{"compound": "MgCu5", "space_group": "P-62m", "method": "r2SCAN meta-GGA", "cell volume [Å³]": 74.99, "number of formula units Z": 1}
{"compound": "FrAgSnCl2F4", "space_group": "C2, #5", "method": "GGA-PBEsol", "cell volume (18 atoms) [Å³]": 455.8}
{"compound": "Fr2MoAgI6", "space_group": "Fm-3m", "method": "HSE06 hybrid DFT", "cell volume [Å³]": 1644, "number of formula units Z": 4}
{"compound": "chalcopyrite ZnGeAs2", "space_group": "I-42d, #122", "method": "BLYP", "cell volume (Z = 4) [Å³]": 408.3}
{"compound": "Ti2CoCu", "space_group": "P4/mmm", "method": "SevenNet-0 (machine-learned potential)", "cell volume [Å³]": 54.65, "number of formula units Z": 1}
{"compound": "SrH2S4", "space_group": "P21/c, #14", "method": "rev-vdW-DF2", "cell volume [Å³]": 271.9, "number of atoms in the cell": 14}
{"compound": "LiNbO3", "space_group": "P4mm", "method": "PET-OMAD-S (machine-learned potential)", "remark": "doubtful: the cells may differ in a second way, such as a distortion that only some of them made, so their differences needn't come from the stated change", "cell volume [Å³]": 62.36, "number of formula units Z": 1, "volume per atom [Å³]": 12.47}
{"compound": "SrBiSe2", "space_group": "R-3m, #166", "method": "r2SCAN+rVV10", "cell volume (hexagonal axes) [Å³]": 353.8, "number of formula units Z": 3}
{"compound": "Au3Na5O4", "space_group": "I4/mmm, #139", "method": "MACE-MPA-0 (machine-learned potential)", "cell volume [Å³]": 397.9, "number of atoms in the cell": 24, "volume per atom [Å³]": 16.58}
{"compound": "MgZn4Te5", "space_group": "I-4", "method": "HSEsol", "cell volume [Å³]": 578.4, "number of atoms in the cell": 20, "volume per atom [Å³]": 28.92}
{"compound": "P4Se3", "space_group": "R3m, #160", "method": "rev-vdW-DF2", "cell volume (hexagonal axes) [Å³]": 539.9, "number of atoms in the cell": 21, "volume per atom [Å³]": 25.71}
{"compound": "AuInBi", "space_group": "P63mc", "method": "GGA-PBEsol", "cell volume [Å³]": 156.0, "number of formula units Z": 2}
{"compound": "W3SeS4Te", "space_group": "Cm", "method": "rev-vdW-DF2", "cell volume [Å³]": 358.0, "number of formula units Z": 2}
{"compound": "gamma-MoC", "space_group": "P-6m2, #187", "method": "RPBE", "cell volume [Å³]": 21.02, "number of formula units Z": 1}
{"compound": "Na2LiPuI6", "space_group": "R3, #146", "method": "r2SCAN+rVV10", "cell volume (hexagonal axes) [Å³]": 1105, "number of formula units Z": 3}
{"compound": "V5Si", "space_group": "Cmmm, #65", "method": "PET-OMAD-S (machine-learned potential)", "cell volume [Å³]": 152.6, "number of atoms in the cell": 12}
{"compound": "NiAs-type PtSb", "method": "GGA-PBE", "cell volume [Å³]": 87.14, "number of atoms in the cell": 4, "volume per atom [Å³]": 21.79}
{"compound": "PdHfO4", "space_group": "P2/c, #13", "method": "r2SCAN meta-GGA", "cell volume (12 atoms) [Å³]": 137.4}
{"compound": "RaSrCe2O6", "space_group": "P21/m, #11", "method": "r2SCAN meta-GGA", "cell volume (20 atoms) [Å³]": 338.6}
{"compound": "CoNiCuGa", "space_group": "F-43m, #216", "method": "r2SCAN meta-GGA", "cell volume [Å³]": 185.0, "number of atoms in the cell": 16}
{"compound": "Ba2YRuO6", "space_group": "Fm-3m", "method": "GGA-PBEsol", "cell volume [Å³]": 574.6, "number of atoms in the cell": 40}
{"compound": "InGa6N4Sb3", "space_group": "Cm, #8", "method": "PET-OMat-S (machine-learned potential)", "cell volume [Å³]": 531.7, "number of formula units Z": 2, "volume per atom [Å³]": 18.99}
{"compound": "SrS2O6", "space_group": "R3", "method": "r2SCAN+D3(BJ)", "cell volume (hexagonal axes, 27 atoms) [Å³]": 501.4}
{"compound": "SrZnS2", "space_group": "P4/mbm", "method": "r2SCAN meta-GGA", "cell volume [Å³]": 193.6, "number of atoms in the cell": 8, "volume per atom [Å³]": 24.20}
{"compound": "Rb3Ce3PaTe8", "space_group": "R-3m, #166", "method": "r2SCAN+rVV10", "cell volume (hexagonal axes) [Å³]": 1882, "number of formula units Z": 3, "volume per atom [Å³]": 41.82}
{"compound": "Ti2TaW6", "space_group": "C2/m, #12", "method": "PET-OMat-S (machine-learned potential)", "cell volume (Z = 2) [Å³]": 294.1}
{"compound": "ZrTi2C", "space_group": "R-3m", "method": "r2SCAN meta-GGA", "cell volume (hexagonal axes) [Å³]": 375.6, "number of formula units Z": 6}
{"compound": "Pb5SnS5Te", "space_group": "P3m1, #156", "method": "HSE06 hybrid DFT", "cell volume [Å³]": 348.8, "number of formula units Z": 1}
{"compound": "Ag6AlAs", "space_group": "Pmm2, #25", "method": "MACE-MPA-0 (machine-learned potential)", "cell volume [Å³]": 141.9, "number of atoms in the cell": 8}
{"compound": "Co2NiAl3", "space_group": "P4/mmm, #123", "method": "MACE-MPA-0 (machine-learned potential)", "cell volume [Å³]": 70.30, "number of atoms in the cell": 6}
{"compound": "LiCaHSnO4", "space_group": "P21, #4", "method": "GGA-PBEsol", "cell volume [Å³]": 197.5, "number of formula units Z": 2}
{"compound": "LaCu2GaSn", "space_group": "P4/nmm, #129", "method": "r2SCAN meta-GGA", "cell volume [Å³]": 198.6, "number of formula units Z": 2}